Gd2Ge2O7 (Fd-3m, no. 227) by DFT-r2SCAN -> root-mean-square displacement of Gd along one axis at 298 K 0.070 Å, root-mean-square displacement of Ge along one axis at 298 K 0.052 Å, root-mean-square displacement of O along one axis at 298 K 0.066 Å
Ba3ZnIrO6 (C2/c, no. 15) by DFT-r2SCAN -> root-mean-square displacement of Ba along one axis at 298 K 0.089 Å, root-mean-square displacement of Zn along one axis at 298 K 0.118 Å, root-mean-square displacement of Ir along one axis at 298 K 0.068 Å, root-mean-square displacement of O along one axis at 298 K 0.101 Å
MgZnZrO4 (Imma) by DFT-r2SCAN -> root-mean-square displacement of Mg along one axis at 298 K 0.076 Å, root-mean-square displacement of Zn along one axis at 298 K 0.078 Å, root-mean-square displacement of Zr along one axis at 298 K 0.068 Å, root-mean-square displacement of O along one axis at 298 K 0.073 Å
Ti3Se (Cmcm) by DFT-r2SCAN -> root-mean-square displacement of Ti along one axis at 298 K 0.073 Å, root-mean-square displacement of Se along one axis at 298 K 0.066 Å